First-principles data

| formula | space group | functional | net spin moment [μB per atom] |
|---|---|---|---|
| Sr2GaWO6 | P21/c | r²SCAN+U | 0.10 |
| Y4Pd | I-42d | r²SCAN | 0.39 |